At the r2SCAN+rVV10 with HSE06 band edges level, the iridium(110)–molybdenum diselenide monolayer interface (remark: this method failed a lab check: a barrier's change between two contacts, against spectra) shows a Φ_Bn of 0.894 eV and a Φ_Bp of 0.911 eV. According to r2SCAN+rVV10 with HSE06 band edges, a hexagonal beryllium(10-10)/ferroelectric orthorhombic zirconia(100) Schottky contact (remark: this method failed a lab check: a barrier's change between two metals on one substrate) has a Φ_Bn of 0.88 eV and a Φ_Bp of 4.62 eV. According to r2SCAN with HSE06 band edges, ScNi in contact with F-terminated diamond(111) (remark: this method failed its lab check) has a Φ_Bn of 0.60 eV and a Φ_Bp of 4.70 eV. At the r2SCAN with HSE06 band edges level, Sc3Si5 in contact with silicon(001) (remark: this method failed its lab check) shows a Φ_Bn of 0.04 eV and a Φ_Bp of 1.08 eV. According to r2SCAN+rVV10 with HSE06 band edges, a hexagonal SrAg5(0001)/rhombohedral MgPSe3(0001) Schottky contact (remark: this method failed a lab check: a barrier's change between two metals on one substrate) has a Φ_Bn of 0.819 eV and a Φ_Bp of 2.18 eV. According to hybrid DFT (HSE06), TiSi(101)/Si(001) interface with Zr substituted for Ti (1.69 × 10¹⁴ atoms per square centimeter) (remark: an idealized interface; the same calculation in r2SCAN failed its lab check) has a Schottky barrier height for electrons of 0.59 eV and a p-type Schottky barrier height of 0.57 eV. According to r2SCAN+rVV10 with HSE06 band edges, a hexagonal hafnium(0001)/cubic boron arsenide (111)B Schottky contact, coincidence cell 2 (remark: this method failed a lab check: a barrier's change between two metals on one substrate) has a Φ_Bn of 1.11 eV and a Φ_Bp of 0.647 eV. According to r2SCAN+rVV10 with HSE06 band edges, the osmium(0001)–MoSi2N4 monolayer interface (remark: this method failed a lab check: a barrier's change between two contacts, against spectra) has a Φ_Bn of 1.01 eV and a Φ_Bp of 1.37 eV. At the r2SCAN+rVV10 with HSE06 band edges level, a hexagonal cobalt(0001)/rhombohedral gallium oxide (0001) Schottky contact (remark: this method failed a lab check: a barrier's change between two metals on one substrate) shows a Φ_Bn of 1.68 eV and a Φ_Bp of 2.96 eV. At the DFT (r2SCAN) level, type-B CoSi2(111)/Si(111) interface with Al substituted for Si (1.95 × 10¹⁴ atoms per square centimeter) (remark: an idealized interface; this method failed its lab check) shows a Schottky barrier height for electrons of 0.54 eV and a p-type Schottky barrier height of 0.24 eV. According to r2SCAN with HSE06 band edges, ytterbium in contact with AlGaAs2(001) (remark: this method failed a lab check: a barrier's change between two contacts on one III–V crystal; this method failed a lab check: a barrier's change between two nitrides or other such compounds on Si or Ge) has a Φ_Bn of 0.138 eV and a Φ_Bp of 1.60 eV. At the r2SCAN with hybrid band edges level, a-Ta0.6Ge0.4O2.3 deposited on germanium (remark: a learned potential made the glass; this method failed its lab check) shows a conduction-band offset (Ta0.6Ge0.4O2.3 minus Ge) of 1.838 eV and a valence-band offset (Ge minus Ta0.6Ge0.4O2.3) of 3.802 eV. According to r2SCAN with HSE06 band edges, holmium in contact with beryllium telluride (110) (remark: this method failed a lab check: a barrier's change between two contacts on one III–V crystal; this method failed a lab check: a barrier's change between two nitrides or other such compounds on Si or Ge; 4f levels left out) has a Φ_Bn of 0.871 eV and a Φ_Bp of 1.54 eV. According to r2SCAN+rVV10 with HSE06 band edges, Fd-3m LiZn(111) on Cm AlGa3N4(010) [wurtzite (11-20)] (remark: this method failed a lab check: a barrier's change between two metals on one substrate) has a Φ_Bn of 1.64 eV and a Φ_Bp of 2.10 eV. At the r2SCAN with HSE06 band edges level, zirconium diboride in contact with cadmium sulfide (10-10) (remark: this method failed a lab check: a barrier's change between two contacts on one III–V crystal; this method failed a lab check: a barrier's change between two nitrides or other such compounds on Si or Ge) shows a Φ_Bn of 0.592 eV and a Φ_Bp of 1.57 eV. According to r2SCAN+rVV10 with HSE06 band edges, a marcasite-type copper diselenide (010)/trigonal magnesium iodide (0001) Schottky contact (remark: this method failed a lab check: a barrier's change between two metals on one substrate) has a Φ_Bn of 2.55 eV and a Φ_Bp of 1.59 eV. According to r2SCAN with HSE06 band edges, NbSi2 on β-Ga2O3(001) (remark: this method failed its lab check) has a Φ_Bn of 0.53 eV and a Φ_Bp of 3.65 eV. At the r2SCAN+rVV10 with HSE06 band edges level, I4/mmm TiGa3(001) on Aem2 Bi2TeO5(100) (remark: this method failed a lab check: a barrier's change between two metals on one substrate) shows a Φ_Bn of 0.380 eV and a Φ_Bp of 2.71 eV. At the r2SCAN+rVV10 with HSE06 band edges level, Fm-3m TiN(100) on Fm-3m Li3Sb(100) (remark: this method failed a lab check: a barrier's change between two metals on one substrate) shows a Φ_Bn of 0.840 eV and a Φ_Bp of 0.189 eV. At the r2SCAN+rVV10 with HSE06 band edges level, Fd-3m YPt2(110) on Pnma YAlO3(001) (remark: this method failed a lab check: a barrier's change between two metals on one substrate) shows a Φ_Bn of 2.91 eV and a Φ_Bp of 4.45 eV. At the r2SCAN+rVV10 with HSE06 band edges level, CuAu(101) on CuAlO2(01−12) (delafossite structure) shows a Φ_Bn of 1.77 eV. At the r2SCAN+rVV10 with HSE06 band edges level, a fcc gold(111)/rhombohedral magnesium titanate (0001) Schottky contact (remark: this method failed a lab check: a barrier's change between two metals on one substrate) shows a Φ_Bn of 2.75 eV and a Φ_Bp of 2.52 eV. According to r2SCAN with HSE06 band edges, YIr2 on SiGe(110) (remark: this method failed its lab check) has a Φ_Bn of 0.62 eV and a Φ_Bp of 0.42 eV. At the r2SCAN+rVV10 with HSE06 band edges level, P63/m Ti3Se4(11-20) on Cmc21 Cs2Se3(110) (remark: this method failed a lab check: a barrier's change between two metals on one substrate) shows a Φ_Bn of 0.66 eV and a Φ_Bp of 0.97 eV.